1. SnTi<sub>3</sub>O<sub>8</sub> [P2]: r2SCAN isochoric specific heat at 298 K 0.564 J/(g K)
2. HoSeO<sub>3</sub>Cl [Pnma]: r2SCAN isochoric specific heat at 298 K 0.368 J/(g K)
3. MgSnP2 [I-42d]: r2SCAN isochoric specific heat at 298 K 0.431 J/(g K)
4. NbTiO<sub>4</sub> [C2/m]: r²SCAN+U isochoric specific heat at 298 K 0.552 J/(g K)
5. IrPdF<sub>6</sub> [R-3]: r2SCAN isochoric specific heat at 298 K 0.403 J/(g K)
6. TlSn2Cl5 [I4/mcm]: r²SCAN+rVV10 isochoric specific heat at 298 K 0.312 J/(g K)
7. sodium hexafluorobismuthate [R-3]: r2SCAN isochoric specific heat at 298 K 0.492 J/(g K)
8. Y<sub>3</sub>LaO<sub>6</sub> [C2]: r2SCAN isochoric specific heat at 298 K 0.410 J/(g K)
9. Cr<sub>8</sub>Fe<sub>3</sub>MgO<sub>16</sub> [P-4m2]: r²SCAN+U isochoric specific heat at 298 K 0.586 J/(g K)
10. CuGaSeS [Cc]: r2SCAN isochoric specific heat at 298 K 0.377 J/(g K)
11. UKO<sub>3</sub> [Pm-3m]: r²SCAN+U isochoric specific heat at 298 K 0.334 J/(g K)
12. AgF<sub>3</sub> [Pnma]: r2SCAN isochoric specific heat at 298 K 0.529 J/(g K)
13. LiBF<sub>4</sub> [P3<sub>1</sub>21]: r2SCAN isochoric specific heat at 298 K 1.08 J/(g K)
14. In<sub>2</sub>BaO<sub>4</sub> [P2<sub>1</sub>/m]: r2SCAN isochoric specific heat at 298 K 0.338 J/(g K)
15. AgBS<sub>2</sub> [I-42d]: r2SCAN isochoric specific heat at 298 K 0.441 J/(g K)
16. ScSe<sub>2</sub> [C2/m]: r2SCAN isochoric specific heat at 298 K 0.349 J/(g K)
17. Sc<sub>2</sub>CaSe<sub>4</sub> [P2/m]: r²SCAN+rVV10 isochoric specific heat at 298 K 0.370 J/(g K)
18. Bi<sub>2</sub>MgBa<sub>2</sub> [Cmc2<sub>1</sub>]: r²SCAN+rVV10 isochoric specific heat at 298 K 0.170 J/(g K)
19. SnInCuSe<sub>4</sub> [I-4]: r²SCAN+rVV10 isochoric specific heat at 298 K 0.272 J/(g K)